Formula; Symmetry; Theory; Result
CuZn13; C2/m; DFT-r2SCAN; "unscreened plasma energy of free electrons 6.58 eV; least unscreened plasma energy over polarisations 6.02 eV; lowest plasmon 12.41 eV; plasmonic quality −ε1/ε2 at 633 nm 0.90; sunlight absorbed by an opaque piece 20 %; daylight through a 10 nm film 9 %"
TiNb6V; Cmmm, orthorhombic; DFT-r2SCAN; "unscreened plasma energy of free electrons 5.70 eV; least unscreened plasma energy over polarisations 5.27 eV; lowest plasmon 10.49 eV; plasmonic quality −ε1/ε2 at 633 nm 0.24; sunlight absorbed by an opaque piece 32 %; daylight through a 10 nm film 22 %"
Sc3MgAg2; P4/mmm, tetragonal; DFT-r2SCAN; "unscreened plasma energy of free electrons 4.22 eV; least unscreened plasma energy over polarisations 3.80 eV; lowest plasmon 11.53 eV; plasmonic quality −ε1/ε2 at 633 nm 0.33; sunlight absorbed by an opaque piece 43 %; daylight through a 10 nm film 40 %"
Hf2ZrIr; P4/mmm, tetragonal; DFT-r2SCAN; "unscreened plasma energy of free electrons 4.38 eV; least unscreened plasma energy over polarisations 4.12 eV; lowest plasmon 17.09 eV; plasmonic quality −ε1/ε2 at 633 nm 0.19; sunlight absorbed by an opaque piece 39 %; daylight through a 10 nm film 22 %"
Ag2AuGa8; C2/m; DFT-r2SCAN; "unscreened plasma energy of free electrons 6.12 eV; least unscreened plasma energy over polarisations 5.14 eV; lowest plasmon 12.97 eV; plasmonic quality −ε1/ε2 at 633 nm 0.85; sunlight absorbed by an opaque piece 21 %; daylight through a 10 nm film 13 %"
MgIrSb; Pnma, orthorhombic; DFT-r2SCAN; "unscreened plasma energy of free electrons 4.42 eV; least unscreened plasma energy over polarisations 4.30 eV; lowest plasmon 18.06 eV; plasmonic quality −ε1/ε2 at 633 nm 0.03; sunlight absorbed by an opaque piece 44 %; daylight through a 10 nm film 34 %"
Sc2TiZnC; P4/mmm, tetragonal; DFT-r2SCAN; "unscreened plasma energy of free electrons 1.42 eV; least unscreened plasma energy over polarisations 1.13 eV; lowest plasmon 14.65 eV; sunlight absorbed by an opaque piece 52 %; daylight through a 10 nm film 26 %; width of hyperbolic range 0.00 eV"
TiFe4Ga; F-43m, cubic; DFT-r2SCAN; "unscreened plasma energy of free electrons 3.42 eV; lowest plasmon 16.30 eV; sunlight absorbed by an opaque piece 39 %; daylight through a 10 nm film 19 %; mean interband ε2 from 800 to 2500 nm 51"
LaPdBi2; P4/nmm, tetragonal; r2SCAN+rVV10; "unscreened plasma energy of free electrons 4.16 eV; least unscreened plasma energy over polarisations 2.53 eV; lowest plasmon 12.30 eV; sunlight absorbed by an opaque piece 41 %; daylight through a 10 nm film 34 %; width of hyperbolic range 0.00 eV"
SrCa2Cu2Ge2; R-3m, rhombohedral; DFT-r2SCAN; "unscreened plasma energy of free electrons 2.11 eV; least unscreened plasma energy over polarisations 1.77 eV; lowest plasmon 12.38 eV; sunlight absorbed by an opaque piece 58 %; daylight through a 10 nm film 18 %; width of hyperbolic range 0.00 eV"
ScNi6Si4; P-6m2, hexagonal; DFT-r2SCAN; "unscreened plasma energy of free electrons 3.15 eV; least unscreened plasma energy over polarisations 2.91 eV; lowest plasmon 19.10 eV; sunlight absorbed by an opaque piece 47 %; daylight through a 10 nm film 27 %; width of hyperbolic range 0.00 eV"
Ni2Al; Pnma, orthorhombic; DFT-r2SCAN; "unscreened plasma energy of free electrons 5.10 eV; least unscreened plasma energy over polarisations 4.95 eV; lowest plasmon 17.65 eV; plasmonic quality −ε1/ε2 at 633 nm 0.45; sunlight absorbed by an opaque piece 37 %; daylight through a 10 nm film 36 %"
CaYRhGa; Amm2, orthorhombic; DFT-r2SCAN; "unscreened plasma energy of free electrons 3.63 eV; least unscreened plasma energy over polarisations 3.31 eV; lowest plasmon 13.25 eV; plasmonic quality −ε1/ε2 at 633 nm 0.40; sunlight absorbed by an opaque piece 38 %; daylight through a 10 nm film 29 %"
V3Mo2Pd; P4/mmm, tetragonal; DFT-r2SCAN; "unscreened plasma energy of free electrons 3.52 eV; least unscreened plasma energy over polarisations 2.50 eV; lowest plasmon 11.55 eV; plasmonic quality −ε1/ε2 at 633 nm 0.36; sunlight absorbed by an opaque piece 33 %; daylight through a 10 nm film 16 %"
Mg4Rh2SnSi; P-6m2, hexagonal; DFT-r2SCAN; "unscreened plasma energy of free electrons 5.08 eV; least unscreened plasma energy over polarisations 1.55 eV; lowest plasmon 14.61 eV; plasmonic quality −ε1/ε2 at 633 nm 0.08; sunlight absorbed by an opaque piece 44 %"
MnFeAs; P-62m, hexagonal; DFT-r2SCAN; "unscreened plasma energy of free electrons 2.17 eV; lowest plasmon 19.55 eV; sunlight absorbed by an opaque piece 47 %; daylight through a 10 nm film 28 %; mean interband ε2 from 800 to 2500 nm 37"
Ca2MgIr2Sn3; Cm, monoclinic; DFT-r2SCAN; "unscreened plasma energy of free electrons 3.79 eV; least unscreened plasma energy over polarisations 2.93 eV; lowest plasmon 14.65 eV; sunlight absorbed by an opaque piece 46 %; daylight through a 10 nm film 35 %; width of hyperbolic range 0.00 eV"
Mg5Pd2Au; Pbam, orthorhombic; DFT-r2SCAN; "unscreened plasma energy of free electrons 5.89 eV; least unscreened plasma energy over polarisations 5.51 eV; lowest plasmon 8.40 eV; plasmonic quality −ε1/ε2 at 633 nm 1.4; sunlight absorbed by an opaque piece 21 %; daylight through a 10 nm film 33 %"
Mg2Pt3In2; R-3m, rhombohedral; DFT-r2SCAN; "unscreened plasma energy of free electrons 5.32 eV; least unscreened plasma energy over polarisations 2.65 eV; lowest plasmon 12.40 eV; plasmonic quality −ε1/ε2 at 633 nm 0.49; sunlight absorbed by an opaque piece 36 %; daylight through a 10 nm film 28 %"
Ba2PdAu3Al4; P-4m2, tetragonal; DFT-r2SCAN; "unscreened plasma energy of free electrons 4.21 eV; least unscreened plasma energy over polarisations 3.23 eV; lowest plasmon 10.14 eV; plasmonic quality −ε1/ε2 at 633 nm 0.70; sunlight absorbed by an opaque piece 33 %; daylight through a 10 nm film 30 %"
TmZnSn2; P4/nmm, tetragonal; DFT-r2SCAN; "unscreened plasma energy of free electrons 5.45 eV; least unscreened plasma energy over polarisations 4.24 eV; lowest plasmon 14.21 eV; sunlight absorbed by an opaque piece 38 %; daylight through a 10 nm film 16 %; width of hyperbolic range 0.00 eV"
Ba2Sr2Au3; I2_13, cubic; DFT-r2SCAN; "unscreened plasma energy of free electrons 2.14 eV; lowest plasmon 3.23 eV; width of clear window above plasmon 0.00 eV; plasmonic quality −ε1/ε2 at 633 nm 1.3; sunlight absorbed by an opaque piece 36 %; daylight through a 10 nm film 53 %"
Ba2ZnNbO6; Fm-3m; DFT-r2SCAN; "unscreened plasma energy of free electrons 2.39 eV; lowest plasmon 1.58 eV; width of clear window above plasmon 0.10 eV; sunlight absorbed by an opaque piece 72 %; daylight through a 10 nm film 98 %; mean interband ε2 from 800 to 2500 nm 4.1"
WCoP; P2_1/m, monoclinic; DFT-r2SCAN; "unscreened plasma energy of free electrons 1.87 eV; least unscreened plasma energy over polarisations 1.52 eV; sunlight absorbed by an opaque piece 45 %; daylight through a 10 nm film 19 %; width of hyperbolic range 0.00 eV; mean interband ε2 from 800 to 2500 nm 40"
CuInO3; R3m; DFT-r2SCAN; "unscreened plasma energy of free electrons 1.62 eV; sunlight absorbed by an opaque piece 69 %; daylight through a 10 nm film 63 %; width of hyperbolic range 0.00 eV; mean interband ε2 from 800 to 2500 nm 6.3"
LaAuBi2; I4/mmm; r2SCAN+rVV10; "unscreened plasma energy of free electrons 4.21 eV; least unscreened plasma energy over polarisations 2.07 eV; lowest plasmon 12.81 eV; sunlight absorbed by an opaque piece 40 %; daylight through a 10 nm film 17 %; width of hyperbolic range 0.00 eV"
ScNiRuIn; F-43m, cubic; DFT-r2SCAN; "unscreened plasma energy of free electrons 3.03 eV; lowest plasmon 13.61 eV; sunlight absorbed by an opaque piece 44 %; daylight through a 10 nm film 29 %; mean interband ε2 from 800 to 2500 nm 44"
KCaReH9; Pnma, orthorhombic; DFT-r2SCAN; "unscreened plasma energy of free electrons 1.04 eV; least unscreened plasma energy over polarisations 0.60 eV; lowest plasmon 0.52 eV; width of clear window above plasmon 0.00 eV; sunlight absorbed by an opaque piece 79 %; daylight through a 10 nm film 73 %"
Ba2PdCu3; Fmmm, orthorhombic; DFT-r2SCAN; "unscreened plasma energy of free electrons 3.80 eV; least unscreened plasma energy over polarisations 2.98 eV; lowest plasmon 6.54 eV; sunlight absorbed by an opaque piece 50 %; daylight through a 10 nm film 35 %; width of hyperbolic range 0.00 eV"
NaNi4P3; P4/mmm, tetragonal; DFT-r2SCAN; "unscreened plasma energy of free electrons 4.68 eV; least unscreened plasma energy over polarisations 3.39 eV; lowest plasmon 20.04 eV; plasmonic quality −ε1/ε2 at 633 nm 0.56; sunlight absorbed by an opaque piece 41 %; daylight through a 10 nm film 47 %"
YB; Cmcm, orthorhombic; r2SCAN+rVV10; "unscreened plasma energy of free electrons 4.55 eV; least unscreened plasma energy over polarisations 3.59 eV; lowest plasmon 14.85 eV; plasmonic quality −ε1/ε2 at 633 nm 0.19; sunlight absorbed by an opaque piece 47 %; daylight through a 10 nm film 42 %"
Sc3Ta2WC6; C2/m; DFT-r2SCAN; "unscreened plasma energy of free electrons 4.42 eV; least unscreened plasma energy over polarisations 4.32 eV; lowest plasmon 21.99 eV; sunlight absorbed by an opaque piece 52 %; daylight through a 10 nm film 29 %; width of hyperbolic range 0.00 eV"